Within GGA-PBEsol, ordered In$_{0.25}$Al$_{0.75}$As$_{0.5}$Sb$_{0.5}$ (R3m, No. 160) is found to have a directional harmonic mean hole mass ⟨1/m$_h$*⟩⁻¹ of 0.140 m0, a Hill shear modulus of 30.20 GPa, a Hill-averaged Young's modulus of 77.11 GPa, a C11 of 102.8 GPa and a C12 of 36.89 GPa.